{"formula": "film of La₂Zr₂O₇(110) on Ir(110)", "xc": "r²SCAN+rVV10", "remark": "this method missed its lab check", "clamped-ion relative permittivity of the film in the thickness direction": 4.48}
{"formula": "film of monoclinic HfO₂(101̄) on Pt(100)", "xc": "r²SCAN+rVV10", "remark": "this method missed its lab check", "clamped-ion relative permittivity of the film in the thickness direction": 4.43}